Simulation summary

compound; symmetry; theory; maximum integrated spin magnetization within an atomic sphere [μ_B]; mean spin-splitting energy over the uppermost 1 eV of the occupied bands [eV]; splitting between spin-up and spin-down bands averaged over the bottom 1 eV of empty states [eV]; E(best non-AM order) − E(best AM order) [meV per magnetic atom]
La2CuPtO6; P21/m; r2SCAN+U; 0.61; 0.013; 0.004; -0.2
monoclinic CaO10P2Zn2; C2/c; DFT (r2SCAN); 0.56; 0.005; 0.00; 0.0